{"formula": "orthorhombic Sb2Sc5Sn2", "sg": "Cmce", "case": "Sn-119 Mossbauer data", "xc": "r2SCAN", "Sn isomer shift relative to CaSnO3 or SnO2 [mm/s]": 1.80, "Sn quadrupole splitting [mm/s]": -0.84, "electric field gradient (EFG) Vzz at tin nuclei [×10²¹ V/m²]": 10.2, "η of the EFG at Sn": 0.03}
{"formula": "monoclinic RuSb6Sn", "sg": "C2/m", "case": "Sn-119 Mossbauer data", "xc": "r2SCAN+rVV10", "Sn isomer shift relative to CaSnO3 or SnO2 [mm/s]": 2.11, "Sn quadrupole splitting [mm/s]": 0.32, "electric field gradient (EFG) Vzz at tin nuclei [×10²¹ V/m²]": -3.38, "η of the EFG at Sn": 0.97}
{"formula": "tetragonal Cr2MnNSn", "sg": "P4/mmm", "case": "Sn-119 Mossbauer data", "xc": "r2SCAN", "Sn isomer shift relative to CaSnO3 or SnO2 [mm/s]": 1.74, "Sn quadrupole splitting [mm/s]": 0.14, "electric field gradient (EFG) Vzz at tin nuclei [×10²¹ V/m²]": -1.65, "η of the EFG at Sn": 0.08}
{"formula": "triclinic FrSSe2Sn", "sg": "P-1", "case": "Sn-119 Mossbauer data", "xc": "r2SCAN+rVV10", "Sn isomer shift relative to CaSnO3 or SnO2 [mm/s]": 1.37, "Sn quadrupole splitting [mm/s]": 0.56, "electric field gradient (EFG) Vzz at tin nuclei [×10²¹ V/m²]": -6.52, "η of the EFG at Sn": 0.45}
{"formula": "monoclinic F5O2Sn", "sg": "C2", "case": "Sn-119 Mossbauer data", "xc": "r2SCAN+rVV10", "Sn isomer shift relative to CaSnO3 or SnO2 [mm/s]": -0.20, "Sn quadrupole splitting [mm/s]": -1.67, "electric field gradient (EFG) Vzz at tin nuclei [×10²¹ V/m²]": 18.9, "η of the EFG at Sn": 0.65}
{"formula": "SnTeSe3", "sg": "P63mc", "case": "119Sn Mössbauer spectrum", "xc": "r2SCAN+rVV10", "Sn isomer shift relative to CaSnO3 or SnO2 [mm/s]": 3.12, "Sn quadrupole splitting [mm/s]": 0.54, "electric field gradient (EFG) Vzz at tin nuclei [×10²¹ V/m²]": -6.50, "η of the EFG at Sn": 0.00}
{"formula": "tetragonal LaRh2SbSn", "sg": "P4/nmm", "case": "Sn-119 Mossbauer data", "xc": "r2SCAN", "Sn isomer shift relative to CaSnO3 or SnO2 [mm/s]": 1.62, "Sn quadrupole splitting [mm/s]": 0.84, "electric field gradient (EFG) Vzz at tin nuclei [×10²¹ V/m²]": -10.1, "η of the EFG at Sn": 0.00}
{"formula": "orthorhombic LaRuSn", "sg": "Pnma", "case": "Sn-119 Mossbauer data", "xc": "r2SCAN", "Sn isomer shift relative to CaSnO3 or SnO2 [mm/s]": 1.77, "Sn quadrupole splitting [mm/s]": -0.93, "electric field gradient (EFG) Vzz at tin nuclei [×10²¹ V/m²]": 9.87, "η of the EFG at Sn": 0.92}
{"formula": "orthorhombic Ir2Sn2Zn", "sg": "Immm", "case": "Sn-119 Mossbauer data", "xc": "r2SCAN", "Sn isomer shift relative to CaSnO3 or SnO2 [mm/s]": 1.57, "Sn quadrupole splitting [mm/s]": 0.54, "electric field gradient (EFG) Vzz at tin nuclei [×10²¹ V/m²]": -6.50, "η of the EFG at Sn": 0.12}
{"formula": "tetragonal Ge4Pt3SnSr2", "sg": "P-4m2", "case": "Sn-119 Mossbauer data", "xc": "r2SCAN", "Sn isomer shift relative to CaSnO3 or SnO2 [mm/s]": 2.05, "Sn quadrupole splitting [mm/s]": 1.30, "electric field gradient (EFG) Vzz at tin nuclei [×10²¹ V/m²]": -15.7, "η of the EFG at Sn": 0.00}
{"formula": "monoclinic Ge2S6Sn", "sg": "C2/c", "case": "Sn-119 Mossbauer data", "xc": "r2SCAN+rVV10", "Sn isomer shift relative to CaSnO3 or SnO2 [mm/s]": 1.40, "Sn quadrupole splitting [mm/s]": 0.40, "electric field gradient (EFG) Vzz at tin nuclei [×10²¹ V/m²]": -4.44, "η of the EFG at Sn": 0.72}
{"formula": "tetragonal Sb5SnY8", "sg": "I-4", "case": "Sn-119 Mossbauer data", "xc": "r2SCAN+rVV10", "Sn isomer shift relative to CaSnO3 or SnO2 [mm/s]": 1.79, "Sn quadrupole splitting [mm/s]": -0.45, "electric field gradient (EFG) Vzz at tin nuclei [×10²¹ V/m²]": 5.46, "η of the EFG at Sn": 0.00}
{"formula": "tetragonal BaGaPd2Sn", "sg": "P4/nmm", "case": "Sn-119 Mossbauer data", "xc": "r2SCAN", "Sn isomer shift relative to CaSnO3 or SnO2 [mm/s]": 2.03, "Sn quadrupole splitting [mm/s]": 1.10, "electric field gradient (EFG) Vzz at tin nuclei [×10²¹ V/m²]": -13.3, "η of the EFG at Sn": 0.00}
{"formula": "hexagonal PtSn2Y6", "sg": "P-62m", "case": "Sn-119 Mossbauer data", "xc": "r2SCAN", "Sn isomer shift relative to CaSnO3 or SnO2 [mm/s]": 1.78, "Sn quadrupole splitting [mm/s]": -0.59, "electric field gradient (EFG) Vzz at tin nuclei [×10²¹ V/m²]": 7.10, "η of the EFG at Sn": 0.00}
{"formula": "AuSnTe4", "sg": "P2/m", "case": "119Sn Mössbauer spectrum", "xc": "r2SCAN+rVV10", "Sn isomer shift relative to CaSnO3 or SnO2 [mm/s]": 2.64, "Sn quadrupole splitting [mm/s]": 0.24, "electric field gradient (EFG) Vzz at tin nuclei [×10²¹ V/m²]": 2.50, "η of the EFG at Sn": 0.98}
{"formula": "orthorhombic Pd3SnTi", "sg": "Cmcm", "case": "Sn-119 Mossbauer data", "xc": "r2SCAN", "Sn isomer shift relative to CaSnO3 or SnO2 [mm/s]": 1.32, "Sn quadrupole splitting [mm/s]": -0.22, "electric field gradient (EFG) Vzz at tin nuclei [×10²¹ V/m²]": 2.60, "η of the EFG at Sn": 0.38}
{"formula": "ScIn2Sn", "sg": "P4/mmm", "case": "119Sn Mössbauer spectrum", "xc": "r2SCAN", "Sn isomer shift relative to CaSnO3 or SnO2 [mm/s]": 2.37, "Sn quadrupole splitting [mm/s]": -1.71, "electric field gradient (EFG) Vzz at tin nuclei [×10²¹ V/m²]": 20.7, "η of the EFG at Sn": 0.00}
{"formula": "monoclinic AsBaPt2Sn", "sg": "P2_1/m", "case": "Sn-119 Mossbauer data", "xc": "r2SCAN", "Sn isomer shift relative to CaSnO3 or SnO2 [mm/s]": 1.81, "Sn quadrupole splitting [mm/s]": -0.36, "electric field gradient (EFG) Vzz at tin nuclei [×10²¹ V/m²]": 4.31, "η of the EFG at Sn": 0.04}